Computed values

According to r2SCAN, CuIn₃ (P2₁/m) has a hyperbolic spectral bandwidth Δ(ħω) of 0.00 eV and a mean interband ε″ (800–2500 nm) of 68.
According to r2SCAN, CuIn₄PtSr₂ (Amm2) has a hyperbolic spectral bandwidth Δ(ħω) of 0.00 eV and a mean interband ε″ (800–2500 nm) of 32.
According to r2SCAN, Ca₂Ge₃InNi₄ (P4̄m2) has a hyperbolic spectral bandwidth Δ(ħω) of 0.00 eV and a mean interband ε″ (800–2500 nm) of 35.
At the r2SCAN level, Al₃PdSc₂ (P6₃/mmc) shows a hyperbolic spectral bandwidth Δ(ħω) of 0.00 eV and a mean interband ε″ (800–2500 nm) of 40.
At the r2SCAN level, Sr2AgSn5 (I4mm) shows a hyperbolic spectral bandwidth Δ(ħω) of 0.00 eV and a mean interband ε″ (800–2500 nm) of 46.
At the r2SCAN level, CCoLa₂Ni (P4/mmm) shows a hyperbolic spectral bandwidth Δ(ħω) of 0.00 eV and a mean interband ε″ (800–2500 nm) of 29.
At the r2SCAN level, AlGa₂Pd₅ (Pbam) shows a hyperbolic spectral bandwidth Δ(ħω) of 0.00 eV and a mean interband ε″ (800–2500 nm) of 53.
According to r2SCAN, AuGa₂Sc₅ (I4/mcm) has a hyperbolic spectral bandwidth Δ(ħω) of 0.00 eV and a mean interband ε″ (800–2500 nm) of 42.
At the r2SCAN level, AuCoZr₃ (C2/m) shows a hyperbolic spectral bandwidth Δ(ħω) of 0.00 eV and a mean interband ε″ (800–2500 nm) of 50.
At the r2SCAN level, AsMnNi₆ (P4/mmm) shows a hyperbolic spectral bandwidth Δ(ħω) of 0.00 eV and a mean interband ε″ (800–2500 nm) of 44.
According to r2SCAN, Mg₂SnZn₃ (P6₃/mmc) has a hyperbolic spectral bandwidth Δ(ħω) of 0.00 eV and a mean interband ε″ (800–2500 nm) of 39.
According to r2SCAN, Y2Cu5Zn5 (Pmmm) has a hyperbolic spectral bandwidth Δ(ħω) of 0.00 eV and a mean interband ε″ (800–2500 nm) of 43.
According to r2SCAN, Ag₃Al₄AuY₂ (P4̄m2) has a hyperbolic spectral bandwidth Δ(ħω) of 0.00 eV and a mean interband ε″ (800–2500 nm) of 29.
According to r2SCAN, AgZnAl2 (P2/m) has a hyperbolic spectral bandwidth Δ(ħω) of 0.00 eV and a mean interband ε″ (800–2500 nm) of 47.
At the r2SCAN+rVV10 level, Ge₄SbTe₅ (Immm) shows a hyperbolic spectral bandwidth Δ(ħω) of 0.00 eV and a mean interband ε″ (800–2500 nm) of 84.
According to r2SCAN, AuGa₂Rh₂ (P4/mbm) has a hyperbolic spectral bandwidth Δ(ħω) of 0.00 eV and a mean interband ε″ (800–2500 nm) of 32.